{"compound": "triclinic Cr₂B₂O₅", "space_group": "P1̄, no. 2", "method": "r2SCAN+U", "net moment per formula unit [μB]": 0.00}
{"compound": "Hf2SbO6", "space_group": "P-1", "method": "r2SCAN", "net moment per formula unit [μB]": 0.00}
{"compound": "L12 CrNi3", "space_group": "Pm-3m", "method": "HSE06", "magnetic moment per formula unit [μB]": 5.26}
{"compound": "NaInS2", "space_group": "R-3m", "method": "r2SCAN+rVV10", "magnetic moment per formula unit [μB]": 0.00}
{"compound": "tetragonal BiTh₂Te₃", "space_group": "P4̄m2, no. 115", "method": "r2SCAN+rVV10", "M_tot per f.u. [Bohr magnetons]": 0.00}
{"compound": "tetragonal DyNi₂Si₂", "space_group": "I4/mmm, no. 139", "method": "AM05+U", "remark": "doubtful: the cells may be in different spin or electronic states, so their differences needn't come from the stated change; other calculations of this phase find no net moment", "magnetic moment [μB per formula unit]": 5.14}
{"compound": "triclinic NiF₃", "space_group": "P1̄, no. 2", "method": "r2SCAN+U", "magnetic moment [μB/formula unit]": 1.0}
{"compound": "monoclinic Ba₂CoIn₂O₆", "space_group": "Cm, no. 8", "method": "PBE+U", "remark": "another spin order may be lower", "magnetic moment per formula unit [μB]": 2.74}
{"compound": "hexagonal PtAl₃", "space_group": "P6₃/mmc, no. 194", "method": "r2SCAN", "magnetic moment per formula unit [μB]": 0.00}
{"compound": "orthorhombic HAsO₂", "space_group": "Pna2₁, no. 33", "method": "HSE06", "total spin moment [μB/formula unit]": 0.00}
{"compound": "hexagonal Sc₃SnB₄", "space_group": "P6̄m2, no. 187", "method": "PBE", "magnetic moment [μB per formula unit]": 0.00}
{"compound": "Li2PbMnCl6", "space_group": "R-3", "method": "HSE06", "remark": "another spin order may be lower", "magnetic moment [μB/formula unit]": 5.0}